First-principles data

When Ca₂RhGa₆ [C2/m] is calculated with r²SCAN, the bulk modulus B is 78 GPa.
We ran r2SCAN+rVV10 on CoS [C2/m] and found that its total magnetic moment per atom is 0.00 μB/atom.
We ran anisotropic Eliashberg theory in r2SCAN on Zr₃Mo₃SiC₅ [R3m] and found that its anisotropic Eliashberg T_c (r2SCAN) is 6.3 K.
We ran r2SCAN+rVV10 on MgInSb [Pnma] and found that its 1D u_rms(Mg) at 298 K is 0.143 Å, its 1D u_rms(In) at 298 K is 0.173 Å and its 1D u_rms(Sb) at 298 K is 0.127 Å.
When K₂NaIrO₆ [Fm3̄m] is calculated with r2SCAN with spin–orbit coupling, the Δ_SO is 0.019 eV, the valence-band spin-splitting energy is 0.00 meV, the k-linear spin-splitting coefficient of the valence band is 0.00 eV Å, the energy separation of the spin-split conduction bands is 0.00 meV and the coefficient α of the linear-in-k spin splitting in the conduction band is 0.00 eV Å.
We ran r²SCAN on a neutral vacant Hf site (Va(Hf)) in Hf₂ZrC₃ [P3̄m1] (Hf-rich) and found that its unrelaxed formation energy E_f is 10.59 eV and its ΔM_tot is 0.0 Bohr magnetons.
We ran r²SCAN on ZrTi₄Ru [C2/m] and found that its V/N is 17.2 Å3/atom.
We ran r2SCAN+rVV10 on Au₄I₃Cl [Cmm2] and found that its EFG V_zz (Cl) is -17.3 ×10²¹ V/m², its η of the EFG at Cl is 0.37, its size of the Cl NMR quadrupolar coupling C_Q is 34.3 MHz and its frequency of the uppermost Cl NQR line is 17.5 MHz.
When Ti₆TeS [Amm2] (Amm2 order with 67% unlike pairs) is calculated with r2SCAN+rVV10, the calculated band gap E_g is 0.00 eV.
When holes in SrBi6O4(PO4)4 [P-1] is calculated with HSE06 with spin–orbit coupling (remark: The holes are so heavy that they may hop rather than move in bands, which the calculation assumes), the absolute Seebeck coefficient S(T = 300 K) at doping level N = 1e+18 cm⁻³ is 723 μV K⁻¹, the absolute Seebeck coefficient S(T = 300 K) at doping level N = 1e+19 cm⁻³ is 525 μV K⁻¹, the absolute Seebeck coefficient S(T = 300 K) at doping level N = 1e+20 cm⁻³ is 328 μV K⁻¹ and the absolute Seebeck coefficient S(T = 300 K) at doping level N = 1e+21 cm⁻³ is 137 μV K⁻¹.
We ran r2SCAN with HSE06 band edges on Li on the Sr site (Li(Sr)) in Sr₂CaBN₃ [P4/mmm] (remark: further charges may be stable) and found that its number of unpaired spins in charge state 0 is 1 and its number of unpaired spins in charge state -1 is 0.00.
We ran r²SCAN on a neutral vacant C site (Va(C)) (site 4 of 6) in TiSi₂C₃ [Cm] (48-atom cell) and found that its cell spin magnetic moment is 2 Bohr magnetons and its max. atomic spin moment m_s is 0.426 Bohr magnetons.
When K₂TaRuO₆ [Fm3̄m] is calculated with LDA (remark: not the ground state), the density of electronic states g(E) within roughly 0.2 eV on either side of the Fermi level is 0.550 states/eV per atom and the max. atomic spin moment m_s is 0.000 Bohr magnetons.
We ran r²SCAN on the (110) surface plane of AcOH [F4̄3m] (6.2 Å film) and found that its calculated E_g (direct) is 3.569 eV.
We ran r²SCAN on ZrFe₄As₂ [P4₂/mnm] and found that its EFG V_zz (As) is -1.81 ×10²¹ V/m², its η of the EFG at As is 0.79, its size of the As NMR quadrupolar coupling C_Q is 13.6 MHz and its frequency of the uppermost As NQR line is 7.46 MHz.
When Rb₄Cu₂BiSb [Amm2] is calculated with r2SCAN+rVV10, the convex hull distance ΔE_hull is 59 meV atom⁻¹, the cohesive energy of the solid is 2.44 eV per atom, the ρ is 4.62 g cm⁻³ and the formation energy per atom including spin-orbit coupling is -0.318 eV per atom.